{"compound": "LaMgRh2", "space_group": "Fm-3m", "method": "a learned potential, Reuss's bound at 300 K, on a structure that the potential relaxed and DFT didn't", "Reuss bulk modulus at 300 K by a learned potential [GPa]": 99.5}
{"compound": "CoCuLuSmO6", "space_group": "#146", "method": "a learned potential, Reuss's bound at 300 K, on a structure that the potential relaxed and DFT didn't", "Reuss bulk modulus at 300 K by a learned potential [GPa]": 149.2}
{"compound": "TbPd2SiP", "space_group": "I4mm", "method": "a learned potential, Reuss's bound at 300 K, on a structure that the potential relaxed and DFT didn't", "Reuss bulk modulus at 300 K by a learned potential [GPa]": 140.9}
{"compound": "A15 SnZr3", "space_group": "#223", "method": "a learned potential, Reuss's bound at 300 K, on a structure that the potential relaxed and DFT didn't", "Reuss bulk modulus at 300 K by a learned potential [GPa]": 107.1}